Simulation summary

Na₃Ho₂ScTe₆ in C2/m
functional: r2SCAN+rVV10
CBM effective mass: 0.55 m_0

Sc₆In₅Al in Cmmm
functional: r2SCAN
density: 5.53 g/cm^3

hexagonal lanthanum sesquioxide, [11̄00], [0001] shear strain component = +5.4%
functional: HSE06
calculated lowest direct bandgap: 5.404 eV
experiment: La2O3 (C-form, Ia-3): optical gap = 5.6 eV (film, onset of strong absorption, UV absorption edge)

CaCu4Al2 in I4/mmm
functional: r2SCAN
compression modulus: 102 GPa

Sr₂Al₂Si₂P₃N₃ in P1
functional: r2SCAN
highest zone-center phonon frequency of the computed cell: 756.8 1/cm
mixing enthalpy with respect to P21 SrAlSiN₃ and P21 SrAlSiP₃: 91.89 meV/atom

I-4 BAsO4(100) on P4/nmm NaMgAs(001)
functional: r2SCAN+rVV10 with HSE06 band edges
VBO (BAsO₄ − NaMgAs): -6.34 eV
CBO (BAsO₄ − NaMgAs): -1.35 eV

BiSe₂ (bismuth diselenide) in C2/m, Sb on the Se site (Sb_Se), 4i site, fractional coordinates 0.42, 0, 0.04, growth regime where this defect forms most readily
functional: r2SCAN+rVV10 with HSE06 band edges
remark: further charges may be stable
defect formation energy at the valence band maximum (q = +1): 0.79 eV
defect formation energy at the valence band maximum (q = -1): 1.99 eV

Sc2CuIn8 in P4/mmm
functional: r2SCAN
atomic volume: 22.2 Å³/atom

Sr₃CaBr₆Cl₂ in C2/m
functional: r2SCAN+rVV10 shifted to the HSE06 gap
n(0): 1.71
clamped-ion dielectric permittivity ε(∞): 2.94
refractive index at 589 nm: 1.74
Δn(λ → ∞): 0.029
birefringence Δn at 589 nm: 0.031
Vd: 37

Na3As in P63/mmc, electrons
functional: r2SCAN+SOC
remark: The undoped crystal's own electrons and holes change the coefficient by 10 μV/K or more up to 10¹⁸ per cm³ at 900 K, and the second set's often at heavier doping and lower temperature too. Those values hang on the gap, and on giving electrons and holes the same relaxation time. r2SCAN usually makes a gap too narrow. HSE06 gives these bands a gap of 0.66 eV
thermoelectric power at 600 K and a carrier density of 1e+18 cm⁻³: -301 μV K⁻¹
thermoelectric power at 600 K and a carrier density of 1e+19 cm⁻³: -132 μV K⁻¹
thermoelectric power at 600 K and a carrier density of 1e+20 cm⁻³: -45 μV K⁻¹

C₃H₉HgI₃S in P2₁/c
functional: r2SCAN+rVV10
average Bader volume of Hg: 26.6 Å3
average Bader volume of C: 11.1 Å3
average Bader volume of H: 6.4 Å3
average Bader volume of S: 18.9 Å3
average Bader volume of I: 49.7 Å3

Sc5Mg4Rh in P4/mmm
functional: r2SCAN
hydrostatic bulk modulus: 53.6 GPa

Ba₃P₆O₆N₈ in P3̄
functional: r2SCAN
compression modulus: 96 GPa

Sc₃FeCo₂ in P4/mmm
functional: r2SCAN
saturation magnetization: 0.31 T
spin polarization at the Fermi level: -18 %

CaAu₂Si₂ in I4/mmm, (001) surface plane, Ca-terminated, with Si beneath
functional: r2SCAN
work function φ: 2.60 eV

PtAsTe₄ in C2/m
functional: r2SCAN+rVV10
average Bader volume of Pt: 21.2 Å3
average Bader volume of As: 20.4 Å3
average Bader volume of Te: 28.8 Å3

Dy5Ho3N8 in R-3m
functional: r2SCAN
remark: 4f levels left out
calculated smallest direct band-gap energy Eg,dir: 0.38 eV

K₂PdPtBr₆ in Fm3̄m
functional: HSE06
calculated Eg: 0.00 eV

Ga₂SnVO₄ in P2₁/m
functional: r2SCAN+U+rVV10
remark: the magnetic order is undecided
largest local moment: 1.58 μB
saturation magnetization: 0.00 T
magnitude of the spin polarization at the Fermi level: 0.00 %
magnetic energy difference ΔE = E_other − EFM (lowest-energy other order): -9 meV per magnetic atom

La₂CrPt₃As₄ in P4̄m2
functional: r2SCAN
ΔHf: -0.98 eV/atom

Zr₂PdCu₂ in P4/mbm
functional: r2SCAN
calculated Eg: 0.00 eV

CdTe₂ in Pa3̄
functional: r2SCAN+rVV10
calculated smallest direct band-gap energy Eg,dir: 0.82 eV

Cs₄RbSiBiAs₂ in P2₁/m
functional: r2SCAN
density: 4.35 g/cm^3
E_compound − E_competing phases: 31 meV/atom
E_coh: 2.33 eV/atom

BaMnBiF in P4/nmm, temperature: 300 K
functional: r2SCAN+rVV10
50% quantile of the κL-weighted phonon frequency distribution: 38 1/cm
90% quantile of the κL-weighted phonon frequency distribution: 79 1/cm

CeMnIrSi2 in I-4m2
functional: r2SCAN
resistivity × MFP, worst axis: 30.4 ×10⁻¹⁶ Ω m²

TmAu₄ in I4/m
functional: r2SCAN
5d-projected local density of states at the Fermi level per eV per thulium atom: 0.55
5d-projected local density of states at the Fermi level per eV per gold atom: 0.051

TiNb₄Mo₅ in P4/mmm, (110) surface plane, thickness t = 9.0 Å
functional: HSEsol
calculated Eg: 0.00 eV

ScCo₄In in F4̄3m
functional: r2SCAN
density: 7.90 g/cm^3

TaPdTe₃S in P3m1
functional: HSE06+D3(BJ)
compression modulus: 55 GPa

Zn₃Se₂S in Cc, interstitial S (Sᵢ), in the growth environment that most promotes this defect
functional: r2SCAN with HSE06 band edges
remark: further charges may be stable
energy of defect formation with the Fermi level at the gap centre: 2.47 eV

MnGeSe₃ in P2₁/m
functional: r2SCAN+rVV10
compression modulus: 38 GPa

MgB2O4 in Pbcn
functional: HSE06
HSE06 Fermi surface complexity factor for electrons: 1
HSE06 conduction-band effective mass in the light-mass direction: 0.39 m_0
HSE06 electron effective mass along the heaviest direction: 0.57 m_0
minimum same-k energy spacing from the lowest conduction band to the next near the conduction band minimum in HSE06: 0.89 eV
assured Fermi surface complexity factor for electrons from HSE06: 1
assured m*_DOS,e (HSE06): 0.50 m_0